GaCuNiMn in #216 by r2SCAN => energy above the hull (EAH) 41 meV atom⁻¹, atomisation energy per atom 3.90 eV/atom, total density of states (TDOS) at E_F 0.43 per eV per atom, bare Sommerfeld coefficient 4.04 mJ/(mol K²), crystallographic density D_x 8.25 g cm⁻³